compound; symmetry; method; result
Ag2Au3Zn8; C2/m, monoclinic; r²SCAN; electric field gradient V_zz at Ag -2.09 ×10²¹ V/m²
Fe5Co6Ga; Immm, orthorhombic; r²SCAN; "electric field gradient V_zz at Ga -0.64 ×10²¹ V/m²; Ga quadrupolar asymmetry parameter η_Q 0.44; Ga NQCC (absolute value) 2.63 MHz; highest nuclear quadrupole resonance frequency of gallium 1.36 MHz"
Ba2Ir4GaGe4; Cmcm, orthorhombic; r²SCAN; "electric field gradient V_zz at Ba 13.9 ×10²¹ V/m²; Ba quadrupolar asymmetry parameter η_Q 0.29; Ba NQCC (absolute value) 79.3 MHz; highest nuclear quadrupole resonance frequency of barium 40.2 MHz; electric field gradient V_zz at Ga -11.0 ×10²¹ V/m²; Ga quadrupolar asymmetry parameter η_Q 0.53"
LaHfIr2Zn; I-4m2; r²SCAN; "electric field gradient V_zz at Zn 0.17 ×10²¹ V/m²; Zn quadrupolar asymmetry parameter η_Q 0.00; Zn NQCC (absolute value) 0.502 MHz; highest nuclear quadrupole resonance frequency of zinc 0.151 MHz"
SrHfTaIr2; I-4m2, tetragonal; r²SCAN; "electric field gradient V_zz at Ta 21.2 ×10²¹ V/m²; Ta quadrupolar asymmetry parameter η_Q 0.00; Ta NQCC (absolute value) 1629 MHz; highest nuclear quadrupole resonance frequency of tantalum 349 MHz"
Ca5NbN5; Pbcm, orthorhombic; r²SCAN; "electric field gradient V_zz at Nb -7.10 ×10²¹ V/m²; Nb quadrupolar asymmetry parameter η_Q 0.20; Nb NQCC (absolute value) 55.0 MHz; highest nuclear quadrupole resonance frequency of niobium 9.13 MHz"
BaHg(SeO4)2; R-3, rhombohedral; r²SCAN; "electric field gradient V_zz at Ba -1.44 ×10²¹ V/m²; Ba quadrupolar asymmetry parameter η_Q 0.00; Ba NQCC (absolute value) 8.23 MHz; highest nuclear quadrupole resonance frequency of barium 4.12 MHz; electric field gradient V_zz at Se -0.78 ×10²¹ V/m²; Se quadrupolar asymmetry parameter η_Q 0.00"
Y3Cu4Ge2; P-62m, hexagonal; r²SCAN; "electric field gradient V_zz at Y 4.18 ×10²¹ V/m²; Y quadrupolar asymmetry parameter η_Q 0.72; electric field gradient V_zz at Ge -10.8 ×10²¹ V/m²; Ge quadrupolar asymmetry parameter η_Q 0.00; Ge NQCC (absolute value) 51.1 MHz; highest nuclear quadrupole resonance frequency of germanium 8.51 MHz"
AcHBrCl; R3m, rhombohedral; r2SCAN+rVV10; "electric field gradient V_zz at Ac 25.8 ×10²¹ V/m²; Ac quadrupolar asymmetry parameter η_Q 0.00; electric field gradient V_zz at H -0.37 ×10²¹ V/m²; H quadrupolar asymmetry parameter η_Q 0.00; H NQCC (absolute value) 0.025 MHz; highest nuclear quadrupole resonance frequency of hydrogen 0.019 MHz"
YAgZn; P63/mmc, hexagonal; r²SCAN; "electric field gradient V_zz at Y -2.07 ×10²¹ V/m²; Y quadrupolar asymmetry parameter η_Q 0.00; electric field gradient V_zz at Ag 14.3 ×10²¹ V/m²; Ag quadrupolar asymmetry parameter η_Q 0.00; electric field gradient V_zz at Zn 9.29 ×10²¹ V/m²; Zn quadrupolar asymmetry parameter η_Q 0.00"
LiHgI; Cmcm, orthorhombic; r2SCAN+rVV10; "electric field gradient V_zz at I 7.56 ×10²¹ V/m²; I quadrupolar asymmetry parameter η_Q 0.83"
KSrNpO4; I4mm, tetragonal; r2SCAN+U; "electric field gradient V_zz at K -2.10 ×10²¹ V/m²; K quadrupolar asymmetry parameter η_Q 0.01; K NQCC (absolute value) 3.06 MHz; highest nuclear quadrupole resonance frequency of potassium 1.53 MHz; electric field gradient V_zz at Sr -6.36 ×10²¹ V/m²; Sr quadrupolar asymmetry parameter η_Q 0.02"
Mg2ScO2(PO4); C2/c, monoclinic; r²SCAN; "electric field gradient V_zz at Mg -2.21 ×10²¹ V/m²; Mg quadrupolar asymmetry parameter η_Q 0.74; Mg NQCC (absolute value) 10.7 MHz; highest nuclear quadrupole resonance frequency of magnesium 2.94 MHz; electric field gradient V_zz at Sc -9.78 ×10²¹ V/m²; Sc quadrupolar asymmetry parameter η_Q 0.53"
TiPd8Ge2; C2/m, monoclinic; r²SCAN; "electric field gradient V_zz at Ti -2.42 ×10²¹ V/m²; Ti quadrupolar asymmetry parameter η_Q 0.06; Ti NQCC (absolute value) 14.4 MHz; highest nuclear quadrupole resonance frequency of titanium 3.09 MHz; electric field gradient V_zz at Ge 5.93 ×10²¹ V/m²; Ge quadrupolar asymmetry parameter η_Q 0.51"
C16H11NO3; P-1, triclinic; r2SCAN+rVV10; "electric field gradient V_zz at N -6.24 ×10²¹ V/m²; N quadrupolar asymmetry parameter η_Q 0.38; N NQCC (absolute value) 3.09 MHz; highest nuclear quadrupole resonance frequency of nitrogen 2.61 MHz"
Sc3CrGa3Ge2; P-62m, hexagonal; r²SCAN; "electric field gradient V_zz at Ge -8.15 ×10²¹ V/m²; Ge quadrupolar asymmetry parameter η_Q 0.01; Ge NQCC (absolute value) 38.6 MHz; highest nuclear quadrupole resonance frequency of germanium 6.44 MHz"
AgZr(BO3)2; C2/c, monoclinic; r²SCAN; "electric field gradient V_zz at Ag 6.59 ×10²¹ V/m²; Ag quadrupolar asymmetry parameter η_Q 0.02; electric field gradient V_zz at Zr 10.9 ×10²¹ V/m²; Zr quadrupolar asymmetry parameter η_Q 0.17; Zr NQCC (absolute value) 46.4 MHz; highest nuclear quadrupole resonance frequency of zirconium 13.8 MHz"
K2CuP4O12; Cc, monoclinic; r2SCAN+U; "electric field gradient V_zz at Cu -20.7 ×10²¹ V/m²; Cu quadrupolar asymmetry parameter η_Q 0.18; Cu NQCC (absolute value) 110 MHz; highest nuclear quadrupole resonance frequency of copper 55.4 MHz"
Ti4GeC2Sb; P-6m2; r²SCAN; "electric field gradient V_zz at Ge -21.4 ×10²¹ V/m²; Ge quadrupolar asymmetry parameter η_Q 0.00; Ge NQCC (absolute value) 101 MHz; highest nuclear quadrupole resonance frequency of germanium 16.9 MHz; electric field gradient V_zz at C 0.13 ×10²¹ V/m²; C quadrupolar asymmetry parameter η_Q 0.00"
Ba2Pt4AgBi3; P-4m2, tetragonal; r2SCAN+rVV10; "electric field gradient V_zz at Ba -1.42 ×10²¹ V/m²; Ba NQCC (absolute value) 8.13 MHz; highest nuclear quadrupole resonance frequency of barium 4.11 MHz; electric field gradient V_zz at Ag 5.30 ×10²¹ V/m²; Ag quadrupolar asymmetry parameter η_Q 0.00"
Li2BaBr4; I-42d, tetragonal; r2SCAN+rVV10; "electric field gradient V_zz at Li -0.071 ×10²¹ V/m²; Li quadrupolar asymmetry parameter η_Q 0.40; Li NQCC (absolute value) 0.068 MHz; highest nuclear quadrupole resonance frequency of lithium 0.035 MHz; electric field gradient V_zz at Ba 5.42 ×10²¹ V/m²; Ba quadrupolar asymmetry parameter η_Q 0.00"
SrMgSi; P63/mmc, hexagonal; r²SCAN; "electric field gradient V_zz at Sr -0.60 ×10²¹ V/m²; Sr quadrupolar asymmetry parameter η_Q 0.00; Sr NQCC (absolute value) 4.41 MHz; highest nuclear quadrupole resonance frequency of strontium 0.735 MHz; electric field gradient V_zz at Mg 3.73 ×10²¹ V/m²; Mg quadrupolar asymmetry parameter η_Q 0.00"
MgTiPd2Cu2Al2; P-4m2, tetragonal; r²SCAN; "electric field gradient V_zz at Mg -0.03 ×10²¹ V/m²; electric field gradient V_zz at Ti -0.96 ×10²¹ V/m²; Ti quadrupolar asymmetry parameter η_Q 0.00; Ti NQCC (absolute value) 5.74 MHz; highest nuclear quadrupole resonance frequency of titanium 1.23 MHz; electric field gradient V_zz at Pd -1.94 ×10²¹ V/m²"
YAgP2S6; P-31c, trigonal; r2SCAN+rVV10; "electric field gradient V_zz at Ag -2.31 ×10²¹ V/m²; Ag quadrupolar asymmetry parameter η_Q 0.00; electric field gradient V_zz at Y -2.68 ×10²¹ V/m²; Y quadrupolar asymmetry parameter η_Q 0.00; electric field gradient V_zz at P -0.64 ×10²¹ V/m²; P quadrupolar asymmetry parameter η_Q 0.00"
Ni14RhPt; Amm2; r²SCAN; electric field gradient V_zz at Rh 1.66 ×10²¹ V/m²
K2CuCoF6; P4/mmm, tetragonal; r2SCAN+U; "electric field gradient V_zz at K -0.10 ×10²¹ V/m²; K quadrupolar asymmetry parameter η_Q 0.38; K NQCC (absolute value) 0.147 MHz; highest nuclear quadrupole resonance frequency of potassium 0.075 MHz; electric field gradient V_zz at Cu 10.8 ×10²¹ V/m²; Cu quadrupolar asymmetry parameter η_Q 0.00"
LuPt2Si2; I4/mmm, tetragonal; r²SCAN; "electric field gradient V_zz at Lu -2.87 ×10²¹ V/m²; Lu quadrupolar asymmetry parameter η_Q 0.00; Lu NQCC (absolute value) 242 MHz; highest nuclear quadrupole resonance frequency of lutetium 51.9 MHz; Si quadrupolar asymmetry parameter η_Q 0.00"
K2TlNi3F12; R-3m, rhombohedral; r2SCAN+U; "electric field gradient V_zz at K -0.24 ×10²¹ V/m²; K quadrupolar asymmetry parameter η_Q 0.00; K NQCC (absolute value) 0.347 MHz; highest nuclear quadrupole resonance frequency of potassium 0.173 MHz; Tl quadrupolar asymmetry parameter η_Q 0.00"
LaPdZnGe2; I-4m2, tetragonal; r²SCAN; "electric field gradient V_zz at La 1.74 ×10²¹ V/m²; La quadrupolar asymmetry parameter η_Q 0.00; La NQCC (absolute value) 8.68 MHz; highest nuclear quadrupole resonance frequency of lanthanum 1.86 MHz; electric field gradient V_zz at Pd -2.83 ×10²¹ V/m²; Pd quadrupolar asymmetry parameter η_Q 0.00"
RbNiU2S4; Cmcm, orthorhombic; r²SCAN; "electric field gradient V_zz at Rb -2.91 ×10²¹ V/m²; Rb quadrupolar asymmetry parameter η_Q 0.36; Rb NQCC (absolute value) 9.39 MHz; highest nuclear quadrupole resonance frequency of rubidium 4.79 MHz; electric field gradient V_zz at Ni 4.97 ×10²¹ V/m²; Ni quadrupolar asymmetry parameter η_Q 0.02"
Ba3SrCl4F4; P4mm, tetragonal; r²SCAN; "electric field gradient V_zz at Sr 1.70 ×10²¹ V/m²; Sr quadrupolar asymmetry parameter η_Q 0.00; Sr NQCC (absolute value) 12.6 MHz; highest nuclear quadrupole resonance frequency of strontium 2.09 MHz"
Sr2FeAlO6; Fm-3m; r2SCAN+U; "electric field gradient V_zz at Sr 0.02 ×10²¹ V/m²; electric field gradient V_zz at Fe -0.10 ×10²¹ V/m²; Fe quadrupolar asymmetry parameter η_Q 0.00; electric field gradient V_zz at Al -0.01 ×10²¹ V/m²; electric field gradient V_zz at O 11.9 ×10²¹ V/m²; O quadrupolar asymmetry parameter η_Q 0.00"